Calculated properties

r2SCAN shifted to the HSE06 gap run on tetragonal Cs1 Na2 O4 V1 [#121] finished: RI (long-wavelength limit) = 1.76, ε_∞ = 3.10, refractive index at a wavelength of 589 nm = 1.79, Δn (long-wavelength limit) = 0.007, Δn(589 nm) = 0.007, Abbe no. = 32
r2SCAN+rVV10 run on tetragonal Cd1 Ge1 Po4 Tl2 [#121] finished: elastic modulus c11 = 35.1 GPa, elastic modulus c12 = 21.8 GPa, elastic modulus c13 = 18.9 GPa, elastic modulus c33 = 52.5 GPa, elastic modulus c44 = 14.5 GPa, elastic modulus c66 = 13.6 GPa
r2SCAN meta-GGA run on monoclinic Ga4 Y3 Zn7 [#12] finished: elastic modulus c44 = 67.6 GPa, elastic modulus c55 = 42.7 GPa, elastic modulus c66 = 65.8 GPa, elastic modulus c15 = 0.2 GPa, elastic modulus c25 = -18.1 GPa, elastic modulus c35 = 18.4 GPa
HSE03 run on orthorhombic Co1 Fe1 Ni3 [#44] finished: calculated E_g = 0.00 eV
r2SCAN+rVV10 run on trigonal Al1 As1 S1 Si1 [#156], at T = 600 K finished: grain-interior phonon thermal conductivity parallel to a at 100 nm grain size = 11 W/m·K, κ_L along b in a single 100 nm grain = 11 W/m·K, lattice contribution to the thermal conductivity along c within one grain of size 100 nm = 0.70 W/m·K
r2SCAN meta-GGA run on triclinic C1 Gd2 O7 Si1 [#2] finished: silicon electric field gradient (V_zz) = 1.80 ×10²¹ V/m², Si quadrupolar asymmetry parameter η_Q = 0.44, carbon electric field gradient (V_zz) = 3.07 ×10²¹ V/m², C quadrupolar asymmetry parameter η_Q = 0.09
HSE06+D3 run on Hf2ZrTiSe8 [P2/m], sheet, 1 layer finished: cleavage energy E_cl = 0.25 J/m²
r2SCAN meta-GGA run on KZn(HPO4)(H2PO4)·H2O [P-1] finished: average Bader charge of K = 0.91 e, average Bader charge of Zn = 1.41 e, average Bader charge of H = 0.65 e, average Bader charge of P = 3.88 e, average Bader charge of O = -1.48 e